Calculated properties

| Crystal | Space group | Theory | Remark | Undoped Seebeck coefficient with scattering by density of states (600 K) [μV/K] | Undoped Seebeck coefficient with scattering by density of states (900 K) [μV/K] |
|---|---|---|---|---|---|
| Sr3Si2As4 | C2/c | r²SCAN+SOC | The undoped crystal's own electrons and holes change the coefficient by 10 μV/K or more up to 10¹⁸ per cm³ at 900 K, and the second set's often at heavier doping and lower temperature too. Those values hang on the gap, and on giving electrons and holes the same relaxation time. r2SCAN usually makes a gap too narrow. HSE06 gives these bands a gap of 1.47 eV | -749 | -575 |